Rh-Al compound RhAl3 in Pmmn | PBEsol | transverse acoustic velocity v_T in polycrystalline form 3.588 km/s | Debye temperature from elastic constants 491.6 K
SrHfTeO6 in P-31c | r2SCAN | Fröhlich coupling constant α for electrons 2.74 | polaron binding energy for electrons 162 meV | polaron mass for electrons 1.2 m0 | dimensionless Fröhlich hole–phonon coupling constant 5.81 | mean LO phonon frequency ω_LO 58 meV
wurtzite AlN in P63mc, Be on Al's site next to interstitial H | HSE06 | net magnetic moment of the defect with charge 0 0 Bohr magnetons | net magnetic moment of the defect with charge -2 0 Bohr magnetons
La14CSb8O7 in P4bm | r2SCAN+rVV10 | electric field gradient V_zz at C 0.36 ×10²¹ V/m² | η_Q(C) 0.00